Crystal, Space group, Method, Calculated bandgap E_g for a single spin orientation [eV]
Li₂Tl₂IrO₆, No. 12, HSE06, 1.61
Li₄Pu₃ZrSe₈, No. 166, HSE06, 2.73
MgMnAlS4, Imma, HSE06, 2.96
Ag₇PbF₁₂, No. 8, HSE06, 3.73
BaAlV₂O₈, No. 164, HSE06, 5.41
Ce₂EuS₂F₄, No. 139, HSE06, 2.80
Ca₄Mn₃SbO₁₂, No. 2, HSE06, 3.75
Ba₈Pd₄Sc₃O₁₈, No. 221, HSE06, 2.30
Eu₄AsSe₃, No. 139, HSE06, 1.77
Cm₂SiI₂, No. 164, HSE06, 1.07
V₂P₅O₁₆, No. 13, HSE06, 5.46
Ba₁₂V₄O₁₉, No. 12, HSE06, 4.17
Rb₆GeF₁₂, No. 148, HSE06, 8.22
Tl₂GaNp₃O₁₂, No. 12, HSE06, 2.95
Ag₃TcI₂Cl₆, No. 12, HSE06, 1.79
Li₂MnScS₄, No. 10, HSE06, 2.59
U₂N₂Po, No. 139, HSE06, 1.92
Ba4TaP4, P42/nmc, HSE06, 1.68
YP₂O₇, No. 205, HSE06, 7.93
BiCu₂O₄, No. 70, HSE06, 2.29
PbMn₄S₈, No. 166, HSE06, 2.24
Na₃NiRh₃O₈, No. 166, HSE06, 3.61
Ba3Sc2NbO9, P-3m1, HSE06, 4.76
Fr2LaF6, P-62m, HSE06, 8.56
LaAg₂TeO₆, No. 14, HSE06, 3.25
Ca₂Ta₂O₆F, No. 227, HSE06, 5.16